{"compound": "Ca2Ga3Si", "space_group": "Pmm2", "method": "r2SCAN+rVV10", "atomic volume [A^3/atom]": 21.9}
{"compound": "SbO(PO4)", "space_group": "C2/c", "method": "r2SCAN meta-GGA", "rigidity modulus [GPa]": 52, "Young's modulus of elasticity [GPa]": 133}
{"compound": "Pd3Pt3Sn2", "space_group": "P63/mmc", "system": "(0001) surface, slab: large", "method": "the study of adsorption in BEEF-vdW (on RPBE's structures)", "BEEF-vdW ensemble uncertainty in the H adsorption energy [eV]": 0.13, "BEEF-vdW ensemble spread in ΔE_ads(CO) [eV]": 0.27, "BEEF-vdW ensemble uncertainty in the adsorption energy difference between H and CO [eV]": 0.17}
{"compound": "Sc3InGa2N6", "space_group": "P3m1, No. 156", "method": "r2SCAN+SOC", "atomic volume [A^3/atom]": 10.9}
{"compound": "Ti2GeC MAX phase", "method": "r2SCAN meta-GGA", "Im ε_inter at ħω = 3 eV": 15, "Im ε_inter at ħω = 5 eV": 12}
{"compound": "Rb2Sc2UTe6", "space_group": "C2/m", "method": "r2SCAN+rVV10", "EFG tensor eigenvalue Vzz for Rb [×10²¹ V/m²]": -3.71, "Rb quadrupolar asymmetry parameter ηQ": 0.15, "magnitude of CQ(Rb) [MHz]": 12.0, "highest pure quadrupole resonance frequency of rubidium [MHz]": 6.00, "EFG tensor eigenvalue Vzz for Sc [×10²¹ V/m²]": -0.34, "Sc quadrupolar asymmetry parameter ηQ": 0.11}
{"compound": "BaIrPdO6", "space_group": "P312, No. 149", "system": "-1.6% biaxial strain in the (0001) plane", "method": "HSE06 hybrid DFT", "net spin moment [μ_B/atom]": 0.33}
{"compound": "Ti6ZnIn", "space_group": "Pm-3, No. 200", "method": "r2SCAN meta-GGA", "incompressibility [GPa]": 108}
{"compound": "Sc4Ir2Cu", "space_group": "R-3m, No. 166", "method": "r2SCAN meta-GGA", "stiffness coefficient c11 [GPa]": 175, "stiffness coefficient c12 [GPa]": 95.2, "stiffness coefficient c13 [GPa]": 95.0, "stiffness coefficient c33 [GPa]": 171, "stiffness coefficient c44 [GPa]": 52.3, "stiffness coefficient c14 [GPa]": 11.9}
{"compound": "CsRbCd2F6", "space_group": "P4/mmm", "method": "r2SCAN meta-GGA", "magnitude of CQ(Rb) [MHz]": 0.369, "highest pure quadrupole resonance frequency of rubidium [MHz]": 0.184, "EFG tensor eigenvalue Vzz for Cd [×10²¹ V/m²]": -0.061, "Cd quadrupolar asymmetry parameter ηQ": 0.00}
{"compound": "BaPb2S3", "space_group": "Immm", "method": "HSE06 hybrid DFT", "calculated energy band gap [eV]": 2.21}
{"compound": "Sr2AuAs", "space_group": "Fm-3m", "method": "r2SCAN+rVV10", "one-dimensional rms displacement of Sr atoms at 298 K [angstrom]": 0.107, "one-dimensional rms displacement of Au atoms at 298 K [angstrom]": 0.138, "one-dimensional rms displacement of As atoms at 298 K [angstrom]": 0.102}
{"compound": "Ba2CePtO6(100)", "space_group": "Fm-3m, No. 225", "system": "O-terminated, with 2 Ba beneath, from the bulk band edges", "method": "r2SCAN meta-GGA", "surface electron affinity (EA) [eV]": 1.64}
{"compound": "VNi2", "space_group": "I4/mmm, No. 139", "method": "DFT (PBEsol)", "wavenumber of the lowest-lying optical phonon at the Brillouin zone centre (negative if imaginary) [cm⁻¹]": 215.5}
{"compound": "CuNbPtS4", "space_group": "I-4, No. 82", "method": "HSE06 hybrid DFT", "calculated smallest direct band-gap energy Eg,dir [eV]": 1.62}
{"compound": "La2CrSbO7", "space_group": "Imma, No. 74", "method": "r2SCAN+U", "rms displacement of La along the a axis at 298 K [angstrom]": 0.068, "r.m.s. amplitude of vibration of lanthanum parallel to the b axis at 298 K [angstrom]": 0.086, "r.m.s. amplitude of thermal vibration of La along the c-axis at T = 298 K [angstrom]": 0.081, "rms displacement of Cr along the a axis at 298 K [angstrom]": 0.060, "r.m.s. amplitude of vibration of chromium parallel to the b axis at 298 K [angstrom]": 0.059, "r.m.s. amplitude of thermal vibration of Cr along the c-axis at T = 298 K [angstrom]": 0.058}
{"compound": "ScZr5Rh6", "space_group": "Cmmm, No. 65", "method": "r2SCAN meta-GGA", "DOS(EF) [per eV per atom]": 0.88}
{"compound": "helvine (Be3Mn4Si3O12S)", "method": "r2SCAN+U", "average on-site IFC (Be) [N/m]": 257, "average on-site IFC (Mn) [N/m]": 152, "average on-site IFC (Si) [N/m]": 755, "average on-site IFC (O) [N/m]": 328, "average on-site IFC (S) [N/m]": 121}
{"compound": "Ba4InBi8", "space_group": "Pmm2", "method": "r2SCAN+rVV10", "DOS(EF) [per eV per atom]": 0.36}
{"compound": "CsSr4(BO3)3", "space_group": "Ama2, No. 40", "method": "r2SCAN meta-GGA", "convex hull distance ΔE_hull [meV/atom]": 0.0, "cohesive energy of the solid [eV/atom]": 6.03, "density [g cm⁻³]": 4.65}
{"compound": "IrSe2 (iridium diselenide)", "space_group": "Pnma, No. 62", "method": "RPBE", "E_form [eV/atom]": -0.24}
{"compound": "Pd5SnSi", "space_group": "P4/mmm, No. 123", "method": "r2SCAN + SOC", "remark": "The undoped crystal's own electrons and holes change the coefficient by 10 μV/K or more up to 10²⁰ per cm³ at 300 K, up to 10²¹ at 600 K and up to 10²¹ at 900 K, and the second set's often at heavier doping and lower temperature too. Those values hang on the overlap, and on giving electrons and holes the same relaxation time", "undoped electrical conductivity over relaxation time along the a axis at 300 K [×10¹⁸ per Ω m s]": 230, "undoped electrical conductivity over relaxation time along the a axis at 600 K [×10¹⁸ per Ω m s]": 240, "undoped electrical conductivity over relaxation time along the a axis at 900 K [×10¹⁸ per Ω m s]": 250, "intrinsic c-axis conductivity per unit relaxation time (σc/τ) at T = 300 K [×10¹⁸ per Ω m s]": 280, "intrinsic c-axis conductivity per unit relaxation time (σc/τ) at T = 600 K [×10¹⁸ per Ω m s]": 280, "intrinsic c-axis conductivity per unit relaxation time (σc/τ) at T = 900 K [×10¹⁸ per Ω m s]": 290}
{"compound": "Ag2ZnGeTe4", "space_group": "I-4", "system": "holes", "method": "HSE06 + SOC", "maximum PF/τ at 300 K with a Seebeck coefficient of at least 100 μV/K in magnitude [×10¹⁰ W/(m K² s)]": 4.6}
{"compound": "C5H8N2", "space_group": "P21/c, No. 14", "method": "r2SCAN+rVV10", "effective mass mn* for electrons 2° away from the a axis [m_e]": 1.8, "electron m* (∥ b) [m_e]": 7.5, "electron effective mass along a direction 2° from the reciprocal axis c* [m_e]": 15}
{"compound": "IrPt", "space_group": "P4/nmm, No. 129", "method": "r2SCAN meta-GGA", "E_form [eV/atom]": 0.01}
{"compound": "Zr3Ru3SiP2", "space_group": "P-62m, No. 189", "method": "r2SCAN meta-GGA", "avg. Bader vol. (Zr) [Å³]": 12.9, "avg. Bader vol. (Ru) [Å³]": 17.4, "avg. Bader vol. (Si) [Å³]": 12.7, "avg. Bader vol. (P) [Å³]": 17.6}
{"compound": "Na3PO4 (tribasic sodium phosphate)", "space_group": "Pmn21, No. 31", "method": "HSE06 hybrid DFT", "calculated smallest direct band-gap energy Eg,dir [eV]": 5.80, "bandgap calculated with spin–orbit coupling (SOC) [eV]": 5.78}
{"compound": "In0.125Al0.8125Ga0.0625N–gallium nitride heterointerface on a (0001) GaN substrate", "method": "HSE06 + SOC", "CBM of GaN relative to In0.125Al0.8125Ga0.0625N [eV]": -0.566, "calculated Eg(In0.125Al0.8125Ga0.0625N) [eV]": 4.22, "calculated Eg(GaN) [eV]": 3.22}
{"compound": "CuMg2InS4", "space_group": "Pmn21, No. 31", "method": "r2SCAN meta-GGA", "density [g cm⁻³]": 3.35, "E_hull (compound itself excluded from the hull) [meV/atom]": 28, "cohesive energy of the solid [eV/atom]": 3.82}
{"compound": "Mn5Ge3", "space_group": "P63/mcm", "method": "r2SCAN meta-GGA", "Mn-3d N(EF) per eV per Mn atom": 0.48, "Ge-4s N(EF) per eV per Ge atom": 0.034, "Ge-4p N(EF) per eV per Ge atom": 0.17}
{"compound": "Ca2Au4Al3Ge", "space_group": "P-4m2, No. 115", "method": "r2SCAN meta-GGA", "rigidity modulus [GPa]": 26.0, "Young's modulus of elasticity [GPa]": 70.9, "negative ratio of transverse to axial strain": 0.36, "density [g cm⁻³]": 8.41, "K [GPa]": 86.0, "universal anisotropic index": 0.32}
{"compound": "CsK2BO3", "space_group": "Pmmn, No. 59", "method": "r2SCAN meta-GGA", "convex hull distance ΔE_hull [meV/atom]": 0.0, "cohesive energy of the solid [eV/atom]": 4.53, "density [g cm⁻³]": 3.50}